Simulation summary

BaMgSr2 (I4/mmm, No. 139)
functional: DFT (r2SCAN)
electrons per atom (filled shells, Ba 5p): 6.0
band centre from the Fermi level (filled shells, Ba 5p): -14.34 eV

InO24P6Sb3 (Pc, No. 7)
functional: DFT (r2SCAN)
electron density of states mass: 0.73 m_e
effective density of conduction states at 300 K: 1.6e+19 per cm³
distance to the next conduction band: 0.36 eV
hole mass: 12 m_e
hole density of states mass: 11 m_e
effective density of valence states at 300 K: 8.9e+20 per cm³

MAX-phase CGaMo2
functional: rSCAN
density of states within about 0.2 eV of the Fermi level: 0.548 states/eV per atom

AlMo6V2 (C2/m, No. 12)
functional: DFT (r2SCAN)
width of hyperbolic range: 0.00 eV
mean interband ε2 from 800 to 2500 nm: 69

ZrZn2Sn (P4/mmm)
functional: DFT (r2SCAN)
absorption of a small sphere in water (400 to 700 nm): 11 μm²/μm³
absorption of a small sphere in water (700 to 1350 nm): 6.6 μm²/μm³

bixbyite-type Fe2O3
functional: DFT (r2SCAN)
Curie Weiss temperature: -1100 K
experiment: Fe2O3 (hematite, R-3c): Curie-Weiss temperature = -2940 K

CeS6Tl3Y2 (C2/m, No. 12)
functional: r²SCAN+rVV10
nearest neighbours (Y–S): 2.75 Å
nearest neighbours (Ce–S): 2.84 Å
nearest neighbours (Tl–S): 3.18 Å

IrSb2 (P2_1/c, No. 14), (100) slab, outermost layer Sb, subsurface Ir
functional: DFT (r2SCAN)
surface energy: 1.19 J/m2

BrCdCl4Ga (C2/m, No. 12)
functional: hybrid DFT (HSE06)
computed least direct gap: 4.35 eV
computed band gap with spin-orbit coupling: 4.25 eV

AsCdGeP (Cc, No. 9), Sb_Ge
functional: DD-RSH-CAM
transition level above valence band (+1/0): 1.08 eV
transition level below conduction band (+1/0): 0.00 eV

ordered Sr0.8Ca0.2Au (P4/mmm, No. 123)
functional: DFT (r2SCAN)
remark: metallic, and in good metals electrons carry most of the heat
bulk over shear modulus: 2.30
longitudinal sound speed: 2.90 km/s
transverse sound speed: 1.52 km/s
mean sound speed: 1.70 km/s
Debye temperature: 170 K
minimum lattice thermal conductivity: 0.37 W/(m K)

CrI6KRb2 (R-3, No. 148)
functional: r²SCAN+U+rVV10
magnetic moment: 0.30 μB/atom

amorphous As34Ge15Se51
functional: r²SCAN+rVV10
remark: a learned potential made the glass; this method failed its lab check; its conductivities tend to be low
Allen-Feldman thermal conductivity (100 K): 0.134 W/(m K)
Allen-Feldman thermal conductivity (150 K): 0.143 W/(m K)
Allen-Feldman thermal conductivity (200 K): 0.147 W/(m K)
Allen-Feldman thermal conductivity (250 K): 0.149 W/(m K)
Allen-Feldman thermal conductivity (400 K): 0.151 W/(m K)
Allen-Feldman thermal conductivity (500 K): 0.152 W/(m K)

AsBa2MgSb (Cmc2_1, No. 36)
functional: r²SCAN+rVV10 and r²SCAN
largest longitudinal e: 0.73 C/m²
largest longitudinal d: 42.0 pC/N
largest shear d: 56.8 pC/N
size of hydrostatic d: 10.4 pC/N
largest longitudinal g: 229 mV m/N
largest thickness coupling k2: 9.2 %

ordered K0.5Na0.5TlO (Cm, No. 8)
functional: DFT (r2SCAN)
nearest neighbours (Na–O): 2.35 Å
nearest neighbours (Tl–O): 2.35 Å
nearest neighbours (K–O): 2.64 Å

HfZrO4 (Pc), La on Zr's site next to Ta on Hf's site, an ordered alloy
functional: DFT (r2SCAN)
binding energy (positive if they attract) (La_Zr(0) + Ta_Hf(+1) → La_Zr–Ta_Hf(+1)): 0.16 eV
binding energy (positive if they attract) (La_Zr(-1) + Ta_Hf(+1) → La_Zr–Ta_Hf(0)): 0.31 eV
binding energy (positive if they attract) (La_Zr(-1) + Ta_Hf(0) → La_Zr–Ta_Hf(-1)): 0.19 eV

Hf16N16Sc7Ti (Fmmm, No. 69)
functional: DFT (r2SCAN)
shear modulus: 114 GPa
Young's modulus: 283 GPa

RbCuAuCl6 (P1)
functional: r²SCAN+rVV10
hole mass (at 16° from [10−1]): 10 m_e
hole mass (at 11° from [101]): 20 m_e
hole mass (at 9° from b): 24 m_e

Au3Ca2P (Pmm2, No. 25)
functional: DFT (r2SCAN)
formation energy: -0.82 eV/atom

AgSc4Zn5 (P4/mmm, No. 123), (110) slab, 9.3 Å film
functional: r²SCAN+SOC
density of states within about 0.2 eV of the Fermi level: 0.800 states/eV per atom

CaGeZn (P6_3/mmc, No. 194), (10-10) slab, outermost layer ZnGe, subsurface ZnGe
functional: DFT (r2SCAN)
work function: 4.79 eV

non-crystalline Si44N23H33 (2.154 g/cc)
functional: r²SCAN with HSE06's shift
remark: a learned potential made the glass; this method failed a lab check: refractive index
refractive index at 633 nm: 2.593

CaCl2CsH (P4/mmm, No. 123)
functional: r²SCAN+rVV10
electron density of states mass: 1.2 m_e
effective density of conduction states at 300 K: 3.5e+19 per cm³
distance to the next conduction band: 0.98 eV
hole mass: 0.98 m_e
hole density of states mass: 1.2 m_e
effective density of valence states at 300 K: 3.5e+19 per cm³

Cu2PtZn (I-4m2, No. 119)
functional: DFT (r2SCAN)
unscreened plasma energy of free electrons: 7.22 eV
least unscreened plasma energy over polarisations: 6.48 eV
lowest plasmon: 15.09 eV
plasmonic quality −ε1/ε2 at 633 nm: 0.58
sunlight absorbed by an opaque piece: 30 %
daylight through a 10 nm film: 27 %